Computed values

* orthorhombic Y11Co4Ga9 in Cmmm: r²SCAN average Bader charge of Y 1.45 e, average Bader charge of Co -1.26 e, average Bader charge of Ga -1.21 e
* hexagonal SnSeS in P6_3mc, at 600 K: r2SCAN+rVV10 cutoff frequency for 50% of the phonon heat transport 51 cm-1, cutoff frequency for 90% of the phonon heat transport 110 cm-1
* tetragonal YScIn2N4 in P4mm, -1% biaxial strain in the (001) plane: vdW-DF3-opt1 E(ε) − E(0) 2.535 meV atom⁻¹, average in-plane normal stress (+ tensile, − compressive) -3.049 GPa
* CuAu-I ordered InGaAs2 in P-4m2: Boltzmann equation in r2SCAN+rVV10 r2SCAN BTE coherent share of κ_lat at 300 K 0.25 %, ratio of κ_L in the most conductive direction to that in the least conductive at 300 K (Boltzmann transport, r²SCAN) 1.14, κ_lat along the lowest-conductivity axis (T = 300 K, BTE, r²SCAN) 19.13 W/m·K, r2SCAN Boltzmann-equation mean phonon linewidth relative to frequency at 300 K 0.83 %, r²SCAN+rVV10 κ_l,avg at T = 300 K 20.91 W/m·K; vs experimental value: In0.5Ga0.5As (alloy, F-43m): thermal conductivity = 0.05 W/(cm K) (polycrystal, lattice part, minimum of the alloy series)
* (110) tetragonal Pd2CuHg surface in P4/mmm: r²SCAN surface energy per unit area 1.19 J/m^2
* ScInW2N6 in Pm, -3% biaxial strain in the (100) plane, other dimensions held: HSEsol lowest q = 0 optical phonon frequency ν_opt (minus sign if imaginary) 53.90 cm-1
* hexagonal WRh3 in P6_3/mmc: r²SCAN interband part of Im ε(ω) at a photon energy of 3 eV 41, interband part of Im ε(ω) at a photon energy of 5 eV 10
* orthorhombic lanthanum tantalum oxynitride in Pmc2_1: r²SCAN elastic stiffness constant C11 402 GPa, elastic stiffness constant C12 150 GPa, elastic stiffness constant C13 138 GPa, elastic stiffness constant C22 329 GPa, elastic stiffness constant C23 78.7 GPa, elastic stiffness constant C33 228 GPa
* monoclinic K3Cu8Te2S4 in C2/m: r²SCAN shear modulus G 20.4 GPa, elastic modulus 52.9 GPa, Poisson's ratio σ 0.29, theoretical density 4.98 g/cm3, bulk modulus B 41.0 GPa, universal anisotropy index A^U 0.44
* (110) orthorhombic YCo2Al10 surface in Cmcm, terminated by half a layer of Al, with 2 Al beneath: r²SCAN work function φ 4.12 eV
* BaMgBiSb in I4/mmm: r2SCAN+rVV10 Ba 5d contribution to N(E_F) in states per eV per Ba atom 0.27, Bi 6s contribution to N(E_F) in states per eV per Bi atom 0.005, Bi 6p contribution to N(E_F) in states per eV per Bi atom 0.34, Sb 5s contribution to N(E_F) in states per eV per Sb atom 0.00, Sb 5p contribution to N(E_F) in states per eV per Sb atom 0.009
* orthorhombic ZnInAlF6 in Imma, free holes: r2SCAN + spin-orbit coupling (remark: The holes are so heavy that they may hop rather than move in bands, which the calculation assumes) maximum S²σ/τ at 300 K 9.7 ×10¹⁰ W/(m K² s), maximum S²σ/τ at 600 K 11 ×10¹⁰ W/(m K² s), maximum S²σ/τ at 900 K 12 ×10¹⁰ W/(m K² s)
* triclinic NaAu(IO3)4 in P1, missing sodium atom, in equilibrium with the phases into which the crystal would decompose: r2SCAN with HSE06 band edges formation energy with the Fermi level at midgap 1.10 eV
* orthorhombic copper thiophosphate in Pmn2_1, carriers: holes: HSE06 minimum effective mass of holes over all directions at the HSE06 level 0.66 m0, HSE06 hole effective mass along the heaviest direction 1.42 m0, assured hole DOS mass m_dh calculated with the HSE06 hybrid functional 0.83 m0, HSE06 hole complexity factor 1.7, assured HSE06 complexity factor for holes 1.0, min[E_VB1(k) − E_VB2(k)] for the top two valence bands near the VBM (HSE06) 0.02 eV
* orthorhombic K2VBr3F in Immm: PBEsol (remark: not the ground state) lowest q = 0 optical phonon frequency ν_opt (minus sign if imaginary) 45.77 cm-1
* rhombohedral RuPdO2 in R-3m: r2SCAN+rVV10 atomic volume 11.3 Å3/atom
* tetragonal Y2MgGa9 in P4/mmm: r²SCAN (remark: metallic, and in good metals electrons carry most of the heat) Pugh's ductility index (B/G) 2.25, longitudinal sound velocity 4.19 km s⁻¹, transverse sound velocity 2.21 km s⁻¹, mean sound velocity v_m 2.48 km s⁻¹, Debye temp. 278 K, amorphous limit of the lattice thermal conductivity 0.68 W/m·K
* monoclinic Sr4In5Ge2 in P2/m: r²SCAN atomic volume 30.7 Å3/atom
* monoclinic DyWO4Cl in C2/m: HSE06 (remark: 4f levels left out) calculated direct gap E_g^dir 4.86 eV, calculated E_g (with SOC) 4.44 eV, calculated direct gap E_g,dir with spin-orbit coupling included 4.81 eV
* (013) orthorhombic TaVMo surface in Imma: r²SCAN work function φ 4.20 eV
* orthorhombic Sc3Mn in Cmcm: r²SCAN ΔH_f -0.02 eV/atom
* rhombohedral Sr2BiIn3O8 in R3m: r²SCAN elastic stiffness constant C11 159 GPa, elastic stiffness constant C12 87.3 GPa, elastic stiffness constant C13 65.5 GPa, elastic stiffness constant C33 138 GPa, elastic stiffness constant C44 17.9 GPa, elastic stiffness constant C14 2.6 GPa
* monoclinic Ge3(BF4)F5 in P2_1/c: r2SCAN+rVV10 shifted to the HSE06 gap direct optical absorption onset E_onset at 1 μm⁻¹ 6.40 eV, calculated absorption threshold measured from the band-gap energy 0.06 eV, direct optical absorption onset E_onset at 10 μm⁻¹ 6.51 eV, 589 nm absorption coefficient due to k-conserving transitions 0.00 per μm, limiting efficiency of a 0.5-micrometre-thick solar cell based on the direct absorption spectrum 0.0 %
* triclinic KSrCu2Cl6 in P-1: r2SCAN+rVV10 local magnetic moment on Cu 0.35 μ_B
* tetragonal Ti3Rh2 in P4/mmm: r²SCAN unscreened Drude ħω_p 4.10 eV, smallest principal value of unscreened ħω_p 2.45 eV, energy of the lowest plasmon mode 10.58 eV, total solar absorptance of an opaque surface 41 %, visible light transmission (VLT) through a 10 nm film 29 %, spectral width of the indefinite-permittivity range 0.00 eV
* I-copper tungsten sulfide, interstitial copper: HSE06 (+1/0) CTL above the VBM 1.88 eV, donor ionization energy (+1/0) 0.45 eV
* tetragonal Ti2PdNiZn2In2 in P-4m2, on the lattice of Zr2PdNiZn2In2: MACE-MPA-0 (machine-learned potential) (remark: without LO-TO splitting) ω_max(Γ) 198 cm-1
* triclinic As2Te2S in P-1: r2SCAN+rVV10 B_0 18 GPa
* orthorhombic K2BaIrO5 in Immm: r²SCAN CBM effective mass 2.80 m0
* ScRuAl4 in Pmma: r²SCAN spectral width of the indefinite-permittivity range 0.00 eV, average interband contribution to Im(ε) in the 800–2500 nm range 26
* Zr3Sn in Pm-3m: r²SCAN real relative permittivity (n² − k²) at 633 nm -1.5, imaginary permittivity ε″ at 633 nm 13
* In0.5625Al0.3125Ga0.125P/In0.125Ga0.875As0.9375P0.0625 heterojunction, strained to GaP0.625Sb0.375 (001): HSE06 + spin-orbit coupling conduction band lineup (second layer measured from the first layer) -0.453 eV, valence band lineup (first layer measured from the second layer) -0.618 eV, calculated band gap E_g of the first layer 2.20 eV, calculated band gap E_g of the second layer 1.13 eV